First-principles data

tetragonal barium gallium tin selenide (Ba$_{4}$Ga$_{4}$SnSe$_{12}$) (space group P-42$_{1}$c) | r2SCAN+D3 | energy of formation: -1.40 eV per atom
Fm-3m Rb2Te(110) on Fm-3m RbBr(110) | r2SCAN+rVV10 with HSE06 band edges | valence offset (film less substrate): 2.33 eV | conduction offset (film less substrate): -0.51 eV
orthorhombic LaYbO$_{3}$ (space group Pnma) | DFT (r2SCAN) | gap slope with pressure: 0.7 meV/GPa | calculated gap slope with log volume: -0.10 eV | calculated least direct gap slope with log volume: -0.15 eV | log moment slope with log volume: 0.01 | hydrostatic bulk modulus: 150 GPa
double perovskite Ba$_{2}$CaTeO$_{6}$, electrons in the conduction band | r2SCAN with spin–orbit coupling | Seebeck coefficient at 300 K (doping 1e+18 per cm³): -400 μV/K | Seebeck coefficient at 300 K (doping 1e+19 per cm³): -210 μV/K | Seebeck coefficient at 300 K (doping 1e+20 per cm³): -68 μV/K
tetragonal Mn-Pd-Au compound MnPd$_{6}$Au (space group P4/mmm) | DFT (r2SCAN) | field gradient Vzz (Mn): -0.42 ×10²¹ V/m² | field gradient's asymmetry (Mn): 0.00 | quadrupole coupling size (Mn): 3.35 MHz | highest NQR line (Mn): 1.00 MHz
rhombohedral Zr-Au-Al compound Zr$_{3}$Au$_{2}$Al$_{7}$ (space group R-3m) | DFT (r2SCAN) | absorption of a small sphere in water (400 to 700 nm): 12 μm²/μm³ | absorption of a small sphere in water (700 to 1350 nm): 4.2 μm²/μm³
tetragonal Th-Co compound ThCo$_{2}$ (space group I4$_{1}$/amd), (101) slab | DFT (r2SCAN) | work function: 3.04 eV
monoclinic NaH$_{3}$Se$_{2}$O$_{6}$ (space group P2$_{1}$/c) | DFT (r2SCAN) (remark: has imaginary modes) | electronic permittivity: 2.79 | refractive index: 1.67 | birefringence: 0.067 | reflectance below the gap: 0.063 | electronic polarisability: 12.8 Å³ per formula unit | highest polar longitudinal frequency: 2829 cm-1
tetragonal Ce-Zn compound CeZn$_{11}$ (space group I4$_{1}$/amd) | DFT (r2SCAN) | colour CIELAB (L*): 85 | colour CIELAB (a*): 1 | colour CIELAB (b*): 0.00 | colour CIELAB (C*): 1
monoclinic Y$_{4}$BCl$_{5}$ (space group C2/m) | r2SCAN+rVV10 | field gradient Vzz (B): -0.11 ×10²¹ V/m² | field gradient's asymmetry (B): 0.57 | quadrupole coupling size (B): 0.108 MHz | highest NQR line (B): 0.057 MHz
Sc4CoRhCu2 (space group R-3m, No. 166) | DFT (r2SCAN) | log moment slope with log volume: 1.92 | hydrostatic bulk modulus: 106 GPa
tetragonal yttrium scandium silver carbide (Y$_{2}$ScAgC) (space group P4/mmm) | DFT (r2SCAN) | magnetisation: 0.078 T | spin polarisation at Fermi level: -30 %